Computed values

compound	space group	system	functional	remark	result
SnRhTe	P2₁/c	p-type transport	r2SCAN with spin–orbit coupling	The undoped crystal's own electrons and holes change the coefficient by 10 μV/K or more up to 10¹⁸ per cm³ at 300 K, up to 10¹⁹ at 600 K and up to 10²⁰ at 900 K, and the second set's often at heavier doping and lower temperature too. Those values hang on the gap, and on giving electrons and holes the same relaxation time. r2SCAN usually makes a gap too narrow. HSE06 gives these bands a gap of 0.49 eV	maximum power factor divided by relaxation time at room temperature 17 ×10¹⁰ W/(m K² s); maximum power factor divided by relaxation time at 600 K 45 ×10¹⁰ W/(m K² s); maximum power factor divided by relaxation time at 900 K 68 ×10¹⁰ W/(m K² s)
chalcopyrite AlAgS₂	-	p-type transport	HSE06 with spin–orbit coupling	-	maximum power factor divided by relaxation time at room temperature 34 ×10¹⁰ W/(m K² s); maximum power factor divided by relaxation time at 600 K 43 ×10¹⁰ W/(m K² s); maximum power factor divided by relaxation time at 900 K 43 ×10¹⁰ W/(m K² s)
Nb2PdS6	C2/m	holes	r2SCAN with spin–orbit coupling	The undoped crystal's own electrons and holes change the coefficient by 10 μV/K or more up to 10²⁰ per cm³ at 300 K, up to 10²⁰ at 600 K and up to 10²¹ at 900 K, and the second set's often at heavier doping and lower temperature too. Those values, of which some even have their sign reversed, hang on the overlap, and on giving electrons and holes the same relaxation time. r2SCAN can close a real gap. HSE06 gives these bands a gap of 0.01 eV	maximum power factor divided by relaxation time at room temperature 0.77 ×10¹⁰ W/(m K² s); maximum power factor divided by relaxation time at 600 K 0.62 ×10¹⁰ W/(m K² s); maximum power factor divided by relaxation time at 900 K 0.26 ×10¹⁰ W/(m K² s)
SnZn₂Te₄	P-42m	electrons as charge carriers	HSE06 with spin–orbit coupling	-	maximum power factor divided by relaxation time at room temperature 2.7 ×10¹⁰ W/(m K² s); maximum power factor divided by relaxation time at 600 K 8.3 ×10¹⁰ W/(m K² s); maximum power factor divided by relaxation time at 900 K 16 ×10¹⁰ W/(m K² s)
BaSbSe₂F	P-1	electrons as charge carriers	r2SCAN with spin–orbit coupling	-	maximum power factor divided by relaxation time at room temperature 7.5 ×10¹⁰ W/(m K² s); maximum power factor divided by relaxation time at 600 K 24 ×10¹⁰ W/(m K² s); maximum power factor divided by relaxation time at 900 K 45 ×10¹⁰ W/(m K² s)
Bi₂SrBa₃O₉	P-3m1	p-type transport	r2SCAN with spin–orbit coupling	The undoped crystal's own electrons and holes change the coefficient by 10 μV/K or more up to 10¹⁸ per cm³ at 600 K and up to 10²⁰ at 900 K, and the second set's often at heavier doping and lower temperature too. Those values, of which some even have their sign reversed, hang on the gap, and on giving electrons and holes the same relaxation time. r2SCAN usually makes a gap too narrow	maximum power factor divided by relaxation time at room temperature 29 ×10¹⁰ W/(m K² s); maximum power factor divided by relaxation time at 600 K 44 ×10¹⁰ W/(m K² s); maximum power factor divided by relaxation time at 900 K 51 ×10¹⁰ W/(m K² s)
In7GaP8	F-43m	holes	r2SCAN with spin–orbit coupling	The undoped crystal's own electrons and holes change the coefficient by 10 μV/K or more up to 10¹⁸ per cm³ at 900 K, and the second set's often at heavier doping and lower temperature too. Those values hang on the gap, and on giving electrons and holes the same relaxation time. r2SCAN usually makes a gap too narrow. HSE06 gives these bands a gap of 1.42 eV	maximum power factor divided by relaxation time at room temperature 14 ×10¹⁰ W/(m K² s); maximum power factor divided by relaxation time at 600 K 42 ×10¹⁰ W/(m K² s); maximum power factor divided by relaxation time at 900 K 70 ×10¹⁰ W/(m K² s)
NaKSe	Pnma	electrons as charge carriers	HSE06 with spin–orbit coupling	-	maximum power factor divided by relaxation time at room temperature 2.1 ×10¹⁰ W/(m K² s); maximum power factor divided by relaxation time at 600 K 5.7 ×10¹⁰ W/(m K² s); maximum power factor divided by relaxation time at 900 K 10 ×10¹⁰ W/(m K² s)
beta-BaZn2As2	I4/mmm	electrons	HSE06 with spin–orbit coupling	-	maximum power factor divided by relaxation time at room temperature 3.1 ×10¹⁰ W/(m K² s); maximum power factor divided by relaxation time at 600 K 8.2 ×10¹⁰ W/(m K² s); maximum power factor divided by relaxation time at 900 K 17 ×10¹⁰ W/(m K² s)
CdSe	P63mc	holes	HSE06 with spin–orbit coupling	-	maximum power factor divided by relaxation time at room temperature 5.9 ×10¹⁰ W/(m K² s); maximum power factor divided by relaxation time at 600 K 13 ×10¹⁰ W/(m K² s)
CdHg₂Se₂S	Cmc2₁	p-type transport	r2SCAN with spin–orbit coupling	The undoped crystal's own electrons and holes change the coefficient by 10 μV/K or more up to 10¹⁹ per cm³ at 300 K, up to 10¹⁹ at 600 K and up to 10²⁰ at 900 K, and the second set's often at heavier doping and lower temperature too. Those values, of which some even have their sign reversed, hang on the gap, and on giving electrons and holes the same relaxation time. r2SCAN usually makes a gap too narrow. HSE06 gives these bands a gap of 0.54 eV	maximum power factor divided by relaxation time at room temperature 7.0 ×10¹⁰ W/(m K² s); maximum power factor divided by relaxation time at 600 K 23 ×10¹⁰ W/(m K² s); maximum power factor divided by relaxation time at 900 K 39 ×10¹⁰ W/(m K² s)
PbFCl-type BaHBr	-	p-type transport	HSE06 with spin–orbit coupling	-	maximum power factor divided by relaxation time at room temperature 5.3 ×10¹⁰ W/(m K² s); maximum power factor divided by relaxation time at 600 K 14 ×10¹⁰ W/(m K² s); maximum power factor divided by relaxation time at 900 K 25 ×10¹⁰ W/(m K² s)
RhBa₂TeO₆	R-3m	p-type transport	r2SCAN with spin–orbit coupling	The undoped crystal's own electrons and holes change the coefficient by 10 μV/K or more up to 10¹⁸ per cm³ at 900 K, and the second set's often at heavier doping and lower temperature too. Those values hang on the gap, and on giving electrons and holes the same relaxation time. r2SCAN usually makes a gap too narrow. HSE06 gives these bands a gap of 1.47 eV	maximum power factor divided by relaxation time at room temperature 3.8 ×10¹⁰ W/(m K² s); maximum power factor divided by relaxation time at 600 K 8.6 ×10¹⁰ W/(m K² s); maximum power factor divided by relaxation time at 900 K 12 ×10¹⁰ W/(m K² s)
Ag3Sc3TiS8	R-3m	holes	HSE06 with spin–orbit coupling	-	maximum power factor divided by relaxation time at room temperature 27 ×10¹⁰ W/(m K² s); maximum power factor divided by relaxation time at 600 K 62 ×10¹⁰ W/(m K² s); maximum power factor divided by relaxation time at 900 K 87 ×10¹⁰ W/(m K² s)
β-SnF₂	-	p-type transport	r2SCAN with spin–orbit coupling	-	maximum power factor divided by relaxation time at room temperature 5.0 ×10¹⁰ W/(m K² s); maximum power factor divided by relaxation time at 600 K 14 ×10¹⁰ W/(m K² s); maximum power factor divided by relaxation time at 900 K 24 ×10¹⁰ W/(m K² s)
ordered GeTe₀.₂₅Se₀.₇₅	Pmn2₁	electrons as charge carriers	HSE06 with spin–orbit coupling	-	maximum power factor divided by relaxation time at room temperature 12 ×10¹⁰ W/(m K² s); maximum power factor divided by relaxation time at 600 K 44 ×10¹⁰ W/(m K² s); maximum power factor divided by relaxation time at 900 K 86 ×10¹⁰ W/(m K² s)
AlSiP₃	Pnma	p-type transport	r2SCAN with spin–orbit coupling	The undoped crystal's own electrons and holes change the coefficient by 10 μV/K or more up to 10¹⁸ per cm³ at 600 K and up to 10¹⁹ at 900 K, and the second set's often at heavier doping and lower temperature too. Those values hang on the gap, and on giving electrons and holes the same relaxation time. r2SCAN usually makes a gap too narrow. HSE06 gives these bands a gap of 0.87 eV	maximum power factor divided by relaxation time at room temperature 11 ×10¹⁰ W/(m K² s); maximum power factor divided by relaxation time at 600 K 23 ×10¹⁰ W/(m K² s); maximum power factor divided by relaxation time at 900 K 33 ×10¹⁰ W/(m K² s)
BaSrZnP2	Cmc21	electrons	HSE06 with spin–orbit coupling	-	maximum power factor divided by relaxation time at room temperature 3.9 ×10¹⁰ W/(m K² s); maximum power factor divided by relaxation time at 600 K 11 ×10¹⁰ W/(m K² s); maximum power factor divided by relaxation time at 900 K 21 ×10¹⁰ W/(m K² s)
TiCa₄N₄	P-1	p-type transport	r2SCAN with spin–orbit coupling	-	maximum power factor divided by relaxation time at room temperature 8.3 ×10¹⁰ W/(m K² s); maximum power factor divided by relaxation time at 900 K 18 ×10¹⁰ W/(m K² s)
YbClF	P4/nmm	holes	HSE06 with spin–orbit coupling	The holes are so heavy that they may hop rather than move in bands, which the calculation assumes	maximum power factor divided by relaxation time at room temperature 1.4 ×10¹⁰ W/(m K² s); maximum power factor divided by relaxation time at 600 K 0.89 ×10¹⁰ W/(m K² s); maximum power factor divided by relaxation time at 900 K 0.64 ×10¹⁰ W/(m K² s)
ordered HgGeAs₁.₅P₀.₅	C2	p-type transport	r2SCAN with spin–orbit coupling	The undoped crystal's own electrons and holes change the coefficient by 10 μV/K or more up to 10¹⁹ per cm³ at 300 K, up to 10¹⁹ at 600 K and up to 10²⁰ at 900 K, and the second set's often at heavier doping and lower temperature too. Those values, of which some even have their sign reversed, hang on the gap, and on giving electrons and holes the same relaxation time. r2SCAN usually makes a gap too narrow. HSE06 gives these bands a gap of 0.04 eV	(PF/τ)_max (300 K, abs(S) ≥ 100 μV/K) 5.1 ×10¹⁰ W/(m K² s); (PF/τ)_max (600 K, abs(S) ≥ 100 μV/K) 23 ×10¹⁰ W/(m K² s)
Cd2P2O7	P-1	holes	HSE06 with spin–orbit coupling	-	maximum power factor divided by relaxation time at room temperature 9.4 ×10¹⁰ W/(m K² s); maximum power factor divided by relaxation time at 600 K 20 ×10¹⁰ W/(m K² s); maximum power factor divided by relaxation time at 900 K 23 ×10¹⁰ W/(m K² s)
ZnIr2S4	Fd-3m	electrons	HSE06 with spin–orbit coupling	-	maximum power factor divided by relaxation time at room temperature 28 ×10¹⁰ W/(m K² s); maximum power factor divided by relaxation time at 600 K 85 ×10¹⁰ W/(m K² s); maximum power factor divided by relaxation time at 900 K 140 ×10¹⁰ W/(m K² s)
ordered Mg₀.₇₅Hg₀.₂₅Se	P-43m	electrons as charge carriers	HSE06 with spin–orbit coupling	-	(PF/τ)_max (900 K, abs(S) ≥ 100 μV/K) 8.6 ×10¹⁰ W/(m K² s)
InGaS2	I4/mcm	holes	r2SCAN with spin–orbit coupling	The undoped crystal's own electrons and holes change the coefficient by 10 μV/K or more up to 10²⁰ per cm³ at 300 K, up to 10²⁰ at 600 K and up to 10²⁰ at 900 K, and the second set's often at heavier doping and lower temperature too. Those values, of which some even have their sign reversed, hang on the overlap, and on giving electrons and holes the same relaxation time. r2SCAN can close a real gap. HSE06 gives these bands no gap	(PF/τ)_max (600 K, abs(S) ≥ 100 μV/K) 42 ×10¹⁰ W/(m K² s)
RhGaMgO₄	Imma	electrons as charge carriers	HSE06 with spin–orbit coupling	-	(PF/τ)_max (300 K, abs(S) ≥ 100 μV/K) 3.0 ×10¹⁰ W/(m K² s); (PF/τ)_max (600 K, abs(S) ≥ 100 μV/K) 27 ×10¹⁰ W/(m K² s)
CdZn4Te5	P3m1	holes	HSE06 with spin–orbit coupling	-	maximum power factor divided by relaxation time at room temperature 1.9 ×10¹⁰ W/(m K² s); maximum power factor divided by relaxation time at 600 K 6.3 ×10¹⁰ W/(m K² s); maximum power factor divided by relaxation time at 900 K 13 ×10¹⁰ W/(m K² s)
Al4C2SeS	I-4	electrons	HSE06 with spin–orbit coupling	-	(PF/τ)_max (300 K, abs(S) ≥ 100 μV/K) 2.5 ×10¹⁰ W/(m K² s); (PF/τ)_max (600 K, abs(S) ≥ 100 μV/K) 10 ×10¹⁰ W/(m K² s); (PF/τ)_max (900 K, abs(S) ≥ 100 μV/K) 23 ×10¹⁰ W/(m K² s)
VGaO₄	Cmcm	electrons as charge carriers	HSE06 with spin–orbit coupling	-	maximum power factor divided by relaxation time at room temperature 22 ×10¹⁰ W/(m K² s); maximum power factor divided by relaxation time at 600 K 34 ×10¹⁰ W/(m K² s); maximum power factor divided by relaxation time at 900 K 33 ×10¹⁰ W/(m K² s)
La₃Si₆N₁₁	P4bm	p-type transport	HSE06 with spin–orbit coupling	-	maximum power factor divided by relaxation time at room temperature 4.9 ×10¹⁰ W/(m K² s); maximum power factor divided by relaxation time at 600 K 10 ×10¹⁰ W/(m K² s); maximum power factor divided by relaxation time at 900 K 13 ×10¹⁰ W/(m K² s)
SrPO₃F	P2₁/c	p-type transport	r2SCAN with spin–orbit coupling	The holes are so heavy that they may hop rather than move in bands, which the calculation assumes	maximum power factor divided by relaxation time at room temperature 9.3 ×10¹⁰ W/(m K² s); maximum power factor divided by relaxation time at 600 K 11 ×10¹⁰ W/(m K² s); maximum power factor divided by relaxation time at 900 K 11 ×10¹⁰ W/(m K² s)
trirutile MgSb₂O₆	-	p-type transport	r2SCAN with spin–orbit coupling	-	maximum power factor divided by relaxation time at room temperature 5.0 ×10¹⁰ W/(m K² s); maximum power factor divided by relaxation time at 600 K 12 ×10¹⁰ W/(m K² s); maximum power factor divided by relaxation time at 900 K 21 ×10¹⁰ W/(m K² s)